PET-OMat-S (machine-learned potential) predicts that the potassium manganese iron arsenide KMnFeAs2 (Cmme) has a cell volume V of 412.6 Å³, a number of formula units Z of 4 and a volume per atom of 20.63 Å³.

MACE-MPA-0 (machine-learned potential) predicts that the sodium aluminum tin oxide NaAlSnO4 (I-4) has a cell volume V of 227.7 Å³ and a number of formula units Z of 2.

r²SCAN gives hexagonal diamond Si (P63/mmc) a cell volume V (4 atoms) of 80.46 Å³.

r2SCAN+rVV10 predicts that Ti3NbAl2 (P-3m1) has a cell volume V (Z = 1) of 98.76 Å³.

r²SCAN predicts that Fr2Na3Cl5 (C2/m) has a cell volume V of 623.1 Å³ and a number of atoms in the cell of 20.

r²SCAN gives Ca2GeN (Cmcm) a cell volume V of 314.1 Å³ and a number of atoms in the cell of 16.

r²SCAN predicts that the lithium zinc phosphide LiZn4P3 (R-3m) has a cell volume V (hexagonal axes, Z = 3) of 416.4 Å³.

r²SCAN gives the cesium sodium iridium oxide Cs2NaIrO6 (Fm-3m) a cell volume V (Z = 4) of 652.4 Å³.

PBE gives the sodium scandium manganese hydride NaScMnH7 (P1) a cell volume V (10 atoms) of 81.90 Å³ and a volume per atom of 8.190 Å³.

PBEsol gives Ti8Al4CN3 (P-3m1) a cell volume V (Z = 1) of 208.8 Å³ and a volume per atom of 13.05 Å³.

MACE-MPA-0 (machine-learned potential) gives PuNi5 intermetallic (P6/mmm) a cell volume V (6 atoms) of 81.99 Å³.

r²SCAN predicts that tetragonal Mo2B (I4/mcm) has a cell volume V of 145.7 Å³ and a number of formula units Z of 4.

SevenNet-0 (machine-learned potential) gives ordered In0.2Ga0.6Al0.2P (Imm2) a cell volume V (20 atoms) of 436.8 Å³.

PET-OMAD-S+D3(BJ) (machine-learned potential) predicts that ordered InGaTe0.5S2.5 (Cm) has a cell volume V of 451.7 Å³ and a number of atoms in the cell of 20.

r2SCAN+rVV10 gives CuMnO2(OH)2 (Pm) a cell volume V (8 atoms) of 63.12 Å³.

r²SCAN predicts that Ga4SnSb2Te (I-42m) has a cell volume V (16 atoms) of 470.1 Å³.

r²SCAN gives La2Hf3Nb2N7 (Pm) a cell volume V of 358.7 Å³ and a number of formula units Z of 2.

SG4 predicts that MgGeSe3 (Pnma) has a cell volume V (Z = 4) of 422.8 Å³.

r2SCAN+D4 predicts that Sc5Ga3 intermetallic (P6_3/mcm) has a cell volume V (16 atoms) of 332.3 Å³.

SevenNet-0 (machine-learned potential) predicts that ordered Cd0.5Hg0.5S0.5Te0.5 (P4/mmm) has a cell volume V of 103.2 Å³ and a number of atoms in the cell of 4.

MACE-MPA-0 (machine-learned potential) gives CuPtNiAl3 intermetallic (P4mm) a cell volume V (6 atoms) of 78.99 Å³ and a volume per atom of 13.16 Å³.

HSE06 gives IrRhPt10 (I4/mmm) a cell volume V of 357.6 Å³ and a number of formula units Z of 2.

LDA gives the tantalum tungsten carbide Ta6WC7 (C2/m) a cell volume V of 298.4 Å³, a number of formula units Z of 2 and a volume per atom of 10.66 Å³.

PBEsol predicts that SrIrRhO6 (P-31c) has a cell volume V of 245.9 Å³, a number of formula units Z of 2 and a volume per atom of 13.66 Å³.